DFT results

ordered Mg₀.₅Cd₀.₅Te (R3m, No. 160) was studied in r2SCAN+SOC, where its undoped Seebeck coefficient (900 K) equals -603 μV/K.
Ge–Te–Se glass (5 at.% Ge, 76 at.% Te and 19 at.% Se) was studied in r2SCAN+rVV10 (remark: a learned potential made the glass; this method failed its lab check; its conductivities tend to be low), where its Allen-Feldman thermal conductivity at 300 K equals 0.138 W/(m K) and its thermal diffusivity at 300 K equals 0.120 mm²/s.